formula & symmetry & functional & remark & result \\
\hline
ScGaN$_{2}$ & No. 26 & DFT (PBEsol) & - & unit cell volume 101.4 Å³; number of formula units Z 2 \\
Zr$_{4}$N$_{3}$O & No. 65 & DFT (PBEsol) & - & unit cell volume 189.2 Å³; number of atoms in the cell 16; volume per atom 11.83 Å³ \\
NbVS2Se2 & P-3m1 & DFT-LDA & doubtful & unit cell volume 107.4 Å³; number of formula units Z 1 \\
VSnO$_{4}$ & No. 65 & HSE06 hybrid DFT & - & unit cell volume (Z = 2) 129.7 Å³ \\
Sn7C & Cm & MACE-MPA-0 (machine-learned potential) & - & unit cell volume 484.1 Å³; number of formula units Z 2 \\
Lu$_{2}$Nb$_{3}$N & No. 129 & r2SCAN meta-GGA & - & unit cell volume 867.8 Å³; number of atoms in the cell 48 \\
Sc2GeSe & I41/amd & r2SCAN meta-GGA & - & unit cell volume 332.2 Å³; number of atoms in the cell 16 \\
In3As2Sb & P-3m1 & DFT (PBEsol) & - & unit cell volume (Z = 1) 145.4 Å³ \\
K$_{5}$H$_{4}$F & No. 166 & r2SCAN meta-GGA & - & unit cell volume (hexagonal axes, Z = 3) 649.0 Å³ \\
NaIn$_{2}$Cl$_{3}$ & No. 12 & rev-vdW-DF2 & - & unit cell volume 347.9 Å³; number of formula units Z 2 \\
Cs2AgIrCl6 & P-3m1 & PET-OMat-S (machine-learned potential) & - & unit cell volume 327.3 Å³; number of atoms in the cell 10; volume per atom 32.73 Å³ \\
Y$_{4}$ZrN$_{5}$ & No. 87 & r2SCAN meta-GGA & - & unit cell volume (20 atoms) 279.8 Å³ \\